Simulation summary

crystal  symmetry  case  functional  remark  result  experiment
Be2C3Si2  P-4m2, No. 115  -  G0W0@r2SCAN  -  calculated smallest direct gap from G0W0 with spin-orbit coupling 1.54 eV; smallest vertical gap minus band gap by single-shot GW including spin-orbit effects 0.05 eV  -
CCo3Ta3  Fd-3m, No. 227  -  r2SCAN meta-GGA  -  DOS at the Fermi level 0.95 per eV per atom  -
PRuS  P21/c, No. 14  -  r2SCAN+SOC  The undoped crystal's own electrons and holes change the coefficient by 10 μV/K or more up to 10¹⁸ per cm³ at 600 K and up to 10¹⁹ at 900 K, and the second set's often at heavier doping and lower temperature too. Those values hang on the gap, and on giving electrons and holes the same relaxation time. r2SCAN usually makes a gap too narrow. HSE06 gives these bands a gap of 1.23 eV  intrinsic thermopower at 600 K with a scattering rate proportional to the density of states 338 μV K⁻¹; intrinsic thermopower at 900 K with a scattering rate proportional to the density of states 187 μV K⁻¹  -
TaRh2Al  P4/mmm  -2% uniaxial strain along [110]  rev-vdW-DF2  -  density of states within about 0.2 eV of the Fermi energy 0.503 states/eV per atom; average band velocity magnitude at EF 5.965 10⁵ m/s; strain energy per atom 4.203 meV atom⁻¹; uniaxial stress (tension positive) -4.562 GPa  -
Al3Bi2GaSb2  Fmm2, No. 42  -  GGA-PBEsol  -  bulk modulus 47 GPa  -
Ag2MgGeS4  I-4  -  r2SCAN meta-GGA  -  r2SCAN-BTE κl ∥ a at 300 K 0.71 W/mK; phonon thermal conductivity along b at 300 K from r²SCAN Boltzmann transport calculations 0.71 W/mK; κph ∥ c (300 K, BTE, r2SCAN) 0.61 W/mK; MFP below which phonons contribute 50% of κ_lat at 300 K (r²SCAN, BTE) 6.8 nm; direction-averaged phonon thermal conductivity of the isotopically pure crystal at 300 K from the Boltzmann transport equation with r2SCAN 0.68 W/mK; Γ_4ph/Γ_total of heat-carrying phonons at 300 K (r2SCAN, BTE) 31.9 %  -
Mg4S6Si  Cc, No. 9  -  HSE06 hybrid DFT  -  calculated smallest valence-to-conduction band separation at the same k-point 3.81 eV; calculated energy gap including spin-orbit interaction 3.81 eV  -
Sr2MnCl6  P21/c  -  r2SCAN+U+rVV10  -  absolute value of eQV_zz/h at the manganese nucleus 16.4 MHz; highest Mn NQR frequency 4.36 MHz  -
O5Sc2Zr  P-1, No. 2  non-spin-polarized  r2SCAN meta-GGA  -  atomic volume 12 Å3/atom  -
In4O9Sc2  P-3c1, No. 165  -  r2SCAN meta-GGA  -  avg. Bader charge (Sc) 2.11 e; avg. Bader charge (In) 1.95 e; avg. Bader charge (O) -1.34 e  -
LaPu2Rb3S6  C2/m, No. 12  -  r2SCAN+rVV10 shifted to the HSE06 gap  -  589 nm index of refraction with vibration direction nearly normal to (001) 2.05; refractive index n at 5° from [100] (λ = 589 nm) 2.27; refractive index along the b axis at 589 nm 2.29  -
magnesium aluminate  Cmcm, No. 63  Mg_Al  r2SCAN with HSE06 band edges  further charges may be stable  zero-phonon line (ZPL) for electron capture at q = 0 5.65 eV; Franck-Condon shift dFC for capture of an electron by a center of charge 0 1.44 eV; average phonon energy for electron capture in charge state 0 72 meV; Huang–Rhys factor (lower bound) for electron capture in the 0 charge state 19.9; classical energy barrier to non-radiative electron capture by the defect in charge state 0 3.07 eV; PL band maximum ħω_max for radiative capture of a CBM electron in charge state 0 4.21 eV  -
Al5Ba2Mg12  R-3m, No. 166  -  r2SCAN meta-GGA  -  rigidity modulus 30.8 GPa; E 73.4 GPa; Poisson ratio (ν) 0.19; theoretical density 2.56 g/cm^3; bulk modulus 39.6 GPa; universal anisotropy 0.03  -
FeIr  P4/nmm, No. 129  -  r2SCAN with spin-orbit coupling, self-consistent  -  magnetic anisotropy energy density K calculated self-consistently with r²SCAN 9.80 MJ/m³; magnetocrystalline anisotropy energy per magnetic site in r2SCAN with self-consistent spin-orbit coupling 1.611 meV  -
Mg2Mn3O8  C2/m, No. 12  -  r2SCAN+U  -  average phonon frequency of the Mg atoms 289 cm^-1; average phonon frequency of the Mn atoms 352 cm^-1; average phonon frequency of the O atoms 488 cm^-1  -
PtPd6Cu  Fm-3m  -  HSE06 hybrid DFT  without LO-TO splitting  ω_max(Γ) 242 cm^-1  -
Cr2Se4Ti  C2/m, No. 12  -  r2SCAN meta-GGA  -  rigidity modulus 44.1 GPa; E 110 GPa; Poisson ratio (ν) 0.25; theoretical density 5.46 g/cm^3; bulk modulus 72.5 GPa; universal anisotropy 0.16  -
CoNi14Ta  Amm2, No. 38  -  r2SCAN meta-GGA  -  magnetic moment on the tantalum atom -0.17 μB; magnetic moment on the cobalt atom 1.55 μB  -
C-type yttrium oxide  -  F_O–Ge_Y center  HSE06 hybrid DFT  -  metastable (+2/+1) CTL above the VBM 3.75 eV; metastable (+2/+1) CTL below the CBM 1.90 eV; metastable (+1/0) CTL above the VBM 2.81 eV; metastable (+1/0) CTL below the CBM 2.85 eV; metastable (-2/-3) CTL above the VBM 5.58 eV; metastable (-2/-3) CTL below the CBM 0.08 eV  -
Ba3Cs2Cu2S10Sb2  C2/m, No. 12  P_S, crystallographic position 8j, x/a = 0.06, y/b = 0.14, z/c = 0.74  r2SCAN+rVV10 with HSE06 band edges  -  emission linewidth at 300 K for hole capture by the -1 charge state 0.35 eV  -
AlCr3  Pm-3n, No. 223  -  HSEsol  -  calculated VBM–CBM gap 0.0 eV  -
gamma-CuTi  -  (100)-plane biaxial strain: -2.4%  HSE06 hybrid DFT  -  lowest ω_opt(Γ) (< 0 if imaginary) 183.5 cm^-1  -
AgBaCaZn  Amm2, No. 38  -  r2SCAN meta-GGA  -  Fermi-level DOS projected onto Ba 5d orbitals (per eV per Ba atom) 1.14; Fermi-level DOS projected onto Ca 3d orbitals (per eV per Ca atom) 0.48; Fermi-level DOS projected onto Ag 4d orbitals (per eV per Ag atom) 0.029; Fermi-level DOS projected onto Zn 3d orbitals (per eV per Zn atom) 0.006  -
nowackiite (As4Cu6S12Zn3)  -  Se_As, 9b position, fractional coordinates 0.16, 0.12, 1.0, optimal growth conditions for forming the defect  r2SCAN with HSE06 band edges  further charges may be stable  defect formation energy E^f for a mid-gap Fermi level 1.48 eV  -
Pb2Ti3O8  C2/m  Sm on the Pb site, at the allowed chemical potentials that minimize its formation energy  r2SCAN+rVV10 with HSE06 band edges  further charges may be stable  formation energy in the +1 charge state with the Fermi level at the valence band maximum -1.53 eV  -
niobium dioxyfluoride  Imma, No. 74  -  r2SCAN meta-GGA  -  E_above_hull 78 meV atom⁻¹; cohesive energy of the solid 6.27 eV per atom; theoretical density 3.92 g/cm^3  NbO2F (cubic, Pm-3m): density = 4 g/cm³ (298 K)
CaCd2P2  P-3m1, No. 164  electrons in the conduction band  HSE06+SOC  -  largest ratio of power factor to scattering time at 300 K 16 ×10¹⁰ W/(m K² s); largest ratio of power factor to scattering time at 600 K 52 ×10¹⁰ W/(m K² s); largest ratio of power factor to scattering time at 900 K 93 ×10¹⁰ W/(m K² s)  -
MgNi7Sb2  I4/mmm  -  r2SCAN meta-GGA  -  ⟨ε2^inter⟩ (800–2500 nm) 51  -
L10 PtV  -  -  optB88-vdW  -  lowest ω_opt(Γ) (< 0 if imaginary) 161.5 cm^-1  -
SrAg2SnS4  I222  -  r2SCAN meta-GGA  -  mean Ag on-site force constant 57 N/m; mean Sr on-site force constant 37 N/m; mean Sn on-site force constant 236 N/m; mean S on-site force constant 110 N/m  -
Co2In2LaY3  Cm, No. 8  (001)-plane biaxial strain: -1%  GGA-PBEsol  -  density of states within about 0.2 eV of the Fermi energy 0.780 states/eV per atom; strain energy per atom 1.572 meV atom⁻¹; mean in-plane normal stress in the tension-positive convention -0.997 GPa  -
Cu3BiSe4  P-43m  -  GGA-PBEsol  -  lowest ω_opt(Γ) (< 0 if imaginary) 40.81 cm^-1  -